First-principles data

Task: estimate the r2SCAN + spin-orbit coupling result for Co₃FeLaB in P6/mmm.
Answer: spin magnetization 0.72 T

Task: estimate the r2SCAN + spin-orbit coupling result for GaAg₂CaF₈ in P2/m.
Answer: spin magnetization 0.07 T

Task: estimate the r2SCAN + spin-orbit coupling result for Zn₃Co in I4/mmm.
Answer: spin magnetization 0.24 T

Q: What does r2SCAN + spin-orbit coupling give for Ru₂MnV in P4/mmm?
A: The spin magnetization is 0.84 T.

Q: What does r2SCAN + spin-orbit coupling give for Co5NiPt4 in Pmmm?
A: The spin magnetization is 1.13 T.

Task: estimate the r2SCAN + spin-orbit coupling result for Au₄MnHf in P4/mmm.
Answer: spin magnetization 0.46 T

Q: What does r2SCAN + spin-orbit coupling give for Ti2FeCu in Fm-3m?
A: The spin magnetization is 0.07 T.

Q: What does r2SCAN + spin-orbit coupling give for PtNi₈Sc₃ in R3m?
A: The spin magnetization is 0.12 T.

Task: estimate the r2SCAN + spin-orbit coupling result for Rh₄CoLa₂P₃ in P4̄m2.
Answer: spin magnetization 0.17 T

Q: What does r2SCAN + spin-orbit coupling give for VMgTlBr₆ in C2?
A: The spin magnetization is 0.08 T.

Q: What does r2SCAN + spin-orbit coupling give for Pt₆Ni₆Y in Immm?
A: The spin magnetization is 0.40 T.

Task: estimate the r2SCAN + spin-orbit coupling result for V2Ni3Ir4 in C2/m.
Answer: spin magnetization 0.14 T

Task: estimate the r2SCAN + spin-orbit coupling result for Cr₂CuBaO₈ in P1̄.
Answer: spin magnetization 0.07 T

Task: estimate the r2SCAN + spin-orbit coupling result for FePd2 in I4/mmm.
Answer: spin magnetization 1.06 T

Q: What does r2SCAN + spin-orbit coupling give for Ni3Ir in Pmm2?
A: The spin magnetization is 0.70 T.

Q: What does r2SCAN + spin-orbit coupling give for Mn₃Se₂S₄ in P3m1?
A: The spin magnetization is 0.61 T.

Q: What does r2SCAN + spin-orbit coupling give for Ni2PdGa in P4/mmm?
A: The spin magnetization is 0.21 T.

Task: estimate the r2SCAN + spin-orbit coupling result for Mn₄TaZr in R3m.
Answer: spin magnetization 0.58 T

Task: estimate the r2SCAN + spin-orbit coupling result for SrCaNi4 in F-43m.
Answer: spin magnetization 0.09 T

Task: estimate the r2SCAN + spin-orbit coupling result for Ga₃Co₄Nb in R3̄m.
Answer: spin magnetization 0.31 T

Q: What does r2SCAN + spin-orbit coupling give for Ni₉Mn₂Nb in P4/mmm?
A: The spin magnetization is 0.95 T.

Task: estimate the r2SCAN + spin-orbit coupling result for MoZrCeO₆ in P4₂nm.
Answer: spin magnetization 0.19 T

Q: What does r2SCAN + spin-orbit coupling give for Al₃Co₄Ta in I4/mmm?
A: The spin magnetization is 0.27 T.

Task: estimate the r2SCAN + spin-orbit coupling result for C₁₄H₂₀MnN₂O₁₄ in P1̄.
Answer: spin magnetization 0.12 T

Q: What does r2SCAN + spin-orbit coupling give for CuPt₂Fe in I4/mmm?
A: The spin magnetization is 0.86 T.

Task: estimate the r2SCAN + spin-orbit coupling result for Co₃Zr₂Y in P4/mmm.
Answer: spin magnetization 0.26 T

Task: estimate the r2SCAN + spin-orbit coupling result for NiFeScP₂ in I4̄m2.
Answer: spin magnetization 0.29 T

Q: What does r2SCAN + spin-orbit coupling give for VSn₂TlCl₈ in P1̄?
A: The spin magnetization is 0.07 T.

Q: What does r2SCAN + spin-orbit coupling give for Cu₂Pt₅Ni₂ in C2/m?
A: The spin magnetization is 0.30 T.

Task: estimate the r2SCAN + spin-orbit coupling result for CoFe₃ in R3̄m.
Answer: spin magnetization 2.48 T
In experiments on CoFe3 (phase not stated), the saturation magnetisation is 2.504 T (298 K).

Q: What does r2SCAN + spin-orbit coupling give for Fe2TiAl in P4/mmm?
A: The spin magnetization is 0.60 T.
When Fe2TiAl (phase not stated) is measured, the saturation moment per atom is 0.0275 μB (4.2 K).

Q: What does r2SCAN + spin-orbit coupling give for TiVNi6 in P-6m2?
A: The spin magnetization is 0.12 T.